| crystal | symmetry | theory | remark | result |
|---|---|---|---|---|
| C₂Fe₃ | Cmcm, #63 | DFT-PBEsol | another spin order may be lower | magnetic moment 3.80 μB/formula unit |
| BaCaRuAlO6 | F-43m | DFT-PBEsol | not the ground state | total magnetic moment 2.62 μB per formula unit |